Computed values

Crystal  Space group  Method  Unit cell volume [Å³]  Number of formula units Z
LaCa₃Sb₃  P2₁3, cubic  HSEsol  853.2  4